Simulation summary

EAM (force field) gives Ti2Co7 [Fmmm, No. 69] a cell volume V (36 atoms) of 452.4 Å³.
MACE-MPA-0 (machine-learned potential) predicts that Pb2TiNbO6 [P4/mmm, No. 123] has a cell volume V (10 atoms) of 132.9 Å³ and a volume per atom of 13.29 Å³.
SevenNet-0 (machine-learned potential) gives BeMg3Hg3S7 [R3m] a volume of the unit cell (hexagonal axes) of 984.4 Å³, a number of formula units Z of 3 and a volume per atom of 23.44 Å³.
PET-OMAD-S (machine-learned potential) predicts that HfSiC2 [R3m, No. 160] has a unit-cell volume (hexagonal axes) of 156.6 Å³ and a number of atoms in the cell of 12.
r2SCAN meta-GGA predicts that half-Heusler yttrium platinum antimonide has a cell volume V of 285.5 Å³ and a number of atoms in the cell of 12.
DFT (PBEsol) gives Sc6In3PN2 [C2/m, No. 12] a cell volume V (Z = 2) of 435.6 Å³ and a volume per atom of 18.15 Å³.
PET-MAD-S 1.6 (machine-learned potential) predicts that Rb2Ag2TiSe4 [C222, No. 21] has a volume of the unit cell of 522.9 Å³ and a number of formula units Z of 2.
r2SCAN meta-GGA predicts that Y2VAu3 [R-3m] has a unit cell volume (hexagonal axes, 18 atoms) of 373.7 Å³.
MACE-MPA-0 (machine-learned potential) predicts that Al3NAs2 [Imm2, No. 44] (remark: doubtful: it relaxed to a cell whose proportions differ from the given one's by over 8%) has a unit cell volume (12 atoms) of 217.3 Å³ and a volume per atom of 18.11 Å³.
PET-MAD-S 1.6 (machine-learned potential) predicts that NaCl-type thallous bromide has a volume of the unit cell of 297.6 Å³ and a number of formula units Z of 4.
r2SCAN+rVV10 predicts that SrYO [C2/m] has a conventional cell volume of 777.6 Å³ and a number of formula units Z of 8.
MACE-MPA-0 (machine-learned potential) predicts that RhNi2Mg3 [P4/mmm, No. 123] has a conventional cell volume of 87.44 Å³, a number of formula units Z of 1 and a volume per atom of 14.57 Å³.